Within vdW-DF2, HfRu2Sc [Immm] is found to have a conventional cell volume of 142.1 Å³, a number of atoms in the cell of 8 and a volume per atom of 17.76 Å³.
Within PET-OMAD-S (machine-learned potential), GeO8Si3 [P2/m] is found to have a cell volume of 98.86 Å³, a number of formula units Z of 1 and a volume per atom of 8.239 Å³.
AgAu2Zn [P4/mmm] was studied in r²SCAN, where its conventional cell volume equals 66.04 Å³ and its number of formula units Z equals 1.
Mn2Os [Pnma] was studied in r²SCAN, where its conventional cell volume equals 163.7 Å³ and its number of formula units Z equals 4.
Al2Ti3W3 [R32] was studied in PBE, where its conventional cell volume (hexagonal axes, Z = 3) equals 385.2 Å³.
Within r²SCAN, Fe4Hf3Zr [P4/mmm] is found to have a unit cell volume of 124.6 Å³ and a number of atoms in the cell of 8.
Within LDA, Ag7Sn [Fm-3m] is found to have a unit cell volume of 543.2 Å³, a number of atoms in the cell of 32 and a volume per atom of 16.98 Å³.
AgIn2La [I4/mmm] was studied in r²SCAN, where its cell volume V (Z = 4) equals 408.2 Å³ and its volume per atom equals 25.51 Å³.
Within r²SCAN, Mn5Rh3 [Cmmm] is found to have a unit-cell volume of 224.2 Å³ and a number of atoms in the cell of 16.
Within r²SCAN, C2IrU2 [I4/mmm] (remark: doubtful) is found to have a volume of the conventional unit cell of 152.8 Å³ and a number of formula units Z of 2.
Pb2XeI2F2 [I4/mmm] was studied in r²SCAN+rVV10, where its unit cell volume equals 430.1 Å³, its number of formula units Z equals 2 and its volume per atom equals 30.72 Å³.
Au2In [Cmcm] was studied in r²SCAN (remark: doubtful: it relaxed to a cell whose proportions differ from the given one's by over 8%), where its cell volume V (Z = 4) equals 247.7 Å³.
Al2Mn3O12Si3 garnet was studied in r²SCAN+U, where its unit cell volume equals 1570 Å³, its number of formula units Z equals 8 and its volume per atom equals 9.810 Å³.
Mg3Se4Zn [P-43m] was studied in PBEsol+D3, where its cell volume equals 195.6 Å³ and its number of atoms in the cell equals 8.
ceria (CeO2) was studied in PBE, where its volume of the conventional unit cell (Z = 4) equals 163.1 Å³ and its volume per atom equals 13.59 Å³.
O3ScY [Pnma] was studied in r²SCAN, where its cell volume equals 245.0 Å³, its number of atoms in the cell equals 20 and its volume per atom equals 12.25 Å³.
CoPt3Cu4 [C2/m] was studied in PBEsol, where its cell volume (16 atoms) equals 205.9 Å³ and its volume per atom equals 12.87 Å³.
Within HSE06, AgPt2Se3 [P-3m1] is found to have a cell volume (Z = 2) of 253.2 Å³.
Ga4Li3MgNO7 [Cm] was studied in r²SCAN+rVV10, where its unit cell volume (32 atoms) equals 285.1 Å³ and its volume per atom equals 8.910 Å³.
SeTe3Zn4 [R3m] was studied in Stillinger-Weber (force field), where its cell volume V (hexagonal axes) equals 646.1 Å³ and its number of atoms in the cell equals 24.
Within r²SCAN+U, CrF6FeRb [C2] is found to have a unit cell volume (18 atoms) of 301.9 Å³ and a volume per atom of 16.77 Å³.
Ag2NiCoF6 [P21/c] was studied in PBE, where its unit cell volume (Z = 2) equals 257.4 Å³.
CaGePd2Si [P4/nmm] was studied in MS1, where its conventional cell volume equals 180.7 Å³ and its number of atoms in the cell equals 10.
Within rev-vdW-DF2, O3SiSr [Pm-3m] is found to have a volume of the conventional unit cell of 49.67 Å³ and a number of atoms in the cell of 5.